## cobalt protactinium rhenium oxide (Co2PaReO8) in No. 65
HSE06 results
calculated minimum direct band gap: 2.29 eV
calculated fundamental gap including spin–orbit effects: 2.13 eV

## sodium barium cerium bromide (Na2BaCeBr8) in No. 10
HSE06 results
calculated minimum direct band gap: 1.44 eV
calculated fundamental gap including spin–orbit effects: 1.27 eV
calculated minimum direct band gap with spin-orbit coupling: 1.27 eV

## titanium vanadium selenide (Ti2VSe4) in No. 8
HSE06 results
calculated minimum direct band gap: 1.23 eV

## PrSF in No. 129
r2SCAN results
remark: 4f levels left out
calculated minimum direct band gap: 1.68 eV
experiment: optical gap = 2.6 eV (tetragonal, PbFCl type, diffuse reflectance)

## cesium dysprosium zinc telluride (CsDyZnTe3) in No. 63, geometry optimized at the r²SCAN+rVV10 level
HSE06 results
remark: 4f levels left out
calculated minimum direct band gap: 2.09 eV
experiment: band gap = 2.12 eV (approximate value)

## calcium niobium fluoride (CaNbF6) in No. 2
HSE06 results
calculated minimum direct band gap: 2.35 eV

## Ac3PtO6 in P2/m
HSE06 results
calculated minimum direct band gap: 1.64 eV

## calcium cerium molybdenum oxide (Ca2CeMoO6) in No. 14
HSE06 results
calculated minimum direct band gap: 1.49 eV

## bismuth telluroiodide in No. 156, geometry optimized at the r²SCAN+rVV10 level
HSE06 with spin-orbit coupling results
calculated minimum direct band gap: 0.46 eV
experiment: BiTeI (P-3m1): band gap = 0.38 eV

## Cs4PuO5 in I4
r2SCAN+U results
calculated minimum direct band gap: 1.77 eV
calculated fundamental gap including spin–orbit effects: 1.77 eV

## nickel indium sulfide (NiIn10S10) in No. 55
HSE06 results
calculated minimum direct band gap: 0.33 eV
calculated fundamental gap including spin–orbit effects: 0.33 eV
calculated minimum direct band gap with spin-orbit coupling: 0.33 eV

## KNa2AsS4 in No. 121
HSE06 results
calculated minimum direct band gap: 3.12 eV
calculated fundamental gap including spin–orbit effects: 3.11 eV

## sodium cerium magnesium chloride (NaCeMgCl6) in No. 163
r2SCAN+U results
calculated minimum direct band gap: 2.16 eV

## lithium calcium americium oxide (Li6CaAmO6) in No. 163
HSE06 results
calculated minimum direct band gap: 2.59 eV

## potassium strontium protactinium telluride (K3Sr2PaTe6) in No. 12
r2SCAN+rVV10 results
calculated minimum direct band gap: 1.49 eV
calculated fundamental gap including spin–orbit effects: 1.26 eV

## Rb2C6O4Br2·2H2O in No. 14
HSE06 results
calculated minimum direct band gap: 2.34 eV
calculated fundamental gap including spin–orbit effects: 2.30 eV

## CsRb3K2Bi2 intermetallic in No. 156
HSE06 results
calculated minimum direct band gap: 0.49 eV
calculated fundamental gap including spin–orbit effects: 0.00 eV

## T′-phase neodymium cuprate
HSE06 results
remark: 4f levels left out
calculated minimum direct band gap: 2.79 eV

## NaAl3Si2F18 in P-3m1
HSE06 results
calculated minimum direct band gap: 9.15 eV

## potassium cerium niobium oxide (K3CeNb2O8) in No. 164
r2SCAN+U results
calculated minimum direct band gap: 1.77 eV

## CS2 in Cmce
HSE06 results
calculated minimum direct band gap: 3.85 eV
calculated fundamental gap including spin–orbit effects: 3.85 eV

## potassium copper fluoride (K6CuF12) in No. 148
HSE06 results
calculated minimum direct band gap: 3.28 eV

## Gd4O4(BO3)Cl in No. 14
HSE06 results
calculated minimum direct band gap: 6.20 eV
calculated fundamental gap including spin–orbit effects: 6.10 eV

## Tl2CeSbS4 in No. 74
HSE06 results
calculated minimum direct band gap: 0.85 eV